DFT results

According to HSE06 hybrid DFT, monoclinic CeLa₂Cs₃S₆ [C2/m] has a calculated smallest direct gap of 2.90 eV.
At the r2SCAN meta-GGA level, Ga on Ge's site next to N on O's site in rutile GeO2 [P42/mnm] shows a lowest calculated energy vs. the NN pair (charge -2, separation 3.35 Å) of -0.55 eV, a lowest calculated energy vs. the NN pair (charge -2, separation 3.45 Å) of -0.48 eV, a lowest calculated energy vs. the NN pair (charge -2, separation 3.93 Å) of -0.58 eV, a lowest calculated energy vs. the NN pair (charge -2, separation 4.33 Å) of -0.45 eV and a lowest calculated energy vs. the NN pair (charge -2, separation 4.41 Å) of -0.56 eV.